Simulation summary

orthorhombic Lu4Se3O4 in Amm2 by r2SCAN → harmonic average of the effective mass of holes over crystal directions 0.158 mₑ